Simulation summary

| Formula | Symmetry | Theory | Result |
|---|---|---|---|
| hexagonal W2Mn3Si | P63/mmc | DFT (r2SCAN) | W 5d orbital occupancy per atom 5.0; occupied W 5d band center relative to the Fermi level -2.84 eV; Mn 3d orbital occupancy per atom 5.9; occupied Mn 3d band center relative to the Fermi level -2.28 eV; Si 3p orbital occupancy per atom 3.1; occupied Si 3p band center relative to the Fermi level -4.58 eV |
| orthorhombic WRhPd | Cmcm | DFT (r2SCAN) | W 5d orbital occupancy per atom 4.8; occupied W 5d band center relative to the Fermi level -3.00 eV; Rh 4d orbital occupancy per atom 8.2; occupied Rh 4d band center relative to the Fermi level -3.18 eV; Pd 4d orbital occupancy per atom 9.2; occupied Pd 4d band center relative to the Fermi level -3.64 eV |
| Ba6BiSb2I3 | C2/m | r2SCAN+rVV10 | Sb 5s orbital occupancy per atom 1.8; centre of gravity of the occupied Sb 5s states with respect to the top of the valence band -7.39 eV; Sb 5p orbital occupancy per atom 5.0; centre of gravity of the occupied Sb 5p states with respect to the top of the valence band -0.57 eV; I 5p orbital occupancy per atom 5.7; centre of gravity of the occupied I 5p states with respect to the top of the valence band -3.86 eV |
| monoclinic Eu2AlH7 | C2/c | DFT (r2SCAN) | Eu 5d orbital occupancy per atom 1.4; centre of gravity of the occupied Eu 5d states with respect to the top of the valence band -4.80 eV; Eu 4f orbital occupancy per atom 6.9; centre of gravity of the occupied Eu 4f states with respect to the top of the valence band -0.29 eV; Al 3p orbital occupancy per atom 1.8; centre of gravity of the occupied Al 3p states with respect to the top of the valence band -5.79 eV |
| hexagonal gadolinium oxysulfide | - | DFT (r2SCAN) | S 3p orbital occupancy per atom 4.8; centre of gravity of the occupied S 3p states with respect to the top of the valence band -1.42 eV |
| monoclinic Ag2Te2S | C2/m | r2SCAN+rVV10 | Ag 4d orbital occupancy per atom 9.8; occupied Ag 4d band center relative to the Fermi level -4.40 eV; Te 5s orbital occupancy per atom 1.9; occupied Te 5s band center relative to the Fermi level -11.48 eV; Te 5p orbital occupancy per atom 4.2; occupied Te 5p band center relative to the Fermi level -3.19 eV |
| orthorhombic ScMgInGa | Pmmm | DFT (r2SCAN) | Sc 3d orbital occupancy per atom 2.1; occupied Sc 3d band center relative to the Fermi level -1.59 eV; In 5s orbital occupancy per atom 1.2; occupied In 5s band center relative to the Fermi level -5.90 eV; In 5p orbital occupancy per atom 2.6; occupied In 5p band center relative to the Fermi level -2.94 eV |
| hexagonal CaPd12 | P6/mmm | DFT (r2SCAN) | Pd 4d orbital occupancy per atom 9.3; occupied Pd 4d band center relative to the Fermi level -2.42 eV |
| monoclinic Rb2Li2PbO4 | C2/m | DFT (r2SCAN) | O 2p orbital occupancy per atom 5.2; centre of gravity of the occupied O 2p states with respect to the top of the valence band -1.11 eV |
| Cu2GaS3 | Imm2 | DFT (r2SCAN) | Cu 3d orbital occupancy per atom 9.6; occupied Cu 3d band center relative to the Fermi level -2.19 eV; Ga 4s orbital occupancy per atom 1.0; occupied Ga 4s band center relative to the Fermi level -8.24 eV; Ga 4p orbital occupancy per atom 1.7; S 3p orbital occupancy per atom 4.8 |
| monoclinic K2Zn2Si8O19 | C2 | DFT (r2SCAN) | K 3p orbital occupancy per atom 6.0; centre of gravity of the occupied K 3p states with respect to the top of the valence band -11.18 eV; Zn 3d orbital occupancy per atom 9.9; centre of gravity of the occupied Zn 3d states with respect to the top of the valence band -3.56 eV; Si 3p orbital occupancy per atom 0.9; centre of gravity of the occupied Si 3p states with respect to the top of the valence band -5.01 eV |
| double perovskite Sr2CdTeO6 | - | DFT (r2SCAN) | O 2p orbital occupancy per atom 5.2; centre of gravity of the occupied O 2p states with respect to the top of the valence band -1.77 eV |
| monoclinic Ni2F5 | C2/m | r2SCAN+U | Ni 3d orbital occupancy per atom 8.0; occupied Ni 3d band center relative to the Fermi level -2.98 eV; F 2p orbital occupancy per atom 5.7; occupied F 2p band center relative to the Fermi level -3.22 eV |
| monoclinic Cu6Zn2Ga | C2/m | DFT (r2SCAN) | Cu 3d orbital occupancy per atom 9.8; occupied Cu 3d band center relative to the Fermi level -3.32 eV; Zn 3d orbital occupancy per atom 10; occupied Zn 3d band center relative to the Fermi level -7.84 eV; Ga 4s orbital occupancy per atom 1.4; occupied Ga 4s band center relative to the Fermi level -7.22 eV |
| tetragonal NdTe2 (neodymium ditelluride) | P4/nmm | r2SCAN+rVV10 | Nd 5d orbital occupancy per atom 2.0; Te 5s orbital occupancy per atom 1.8; occupied Te 5s band center relative to the Fermi level -11.52 eV; Te 5p orbital occupancy per atom 4.4; occupied Te 5p band center relative to the Fermi level -3.17 eV |
| monoclinic Ba7As4O | C2/m | r2SCAN+rVV10 | O 2p orbital occupancy per atom 5.3; centre of gravity of the occupied O 2p states with respect to the top of the valence band -2.17 eV |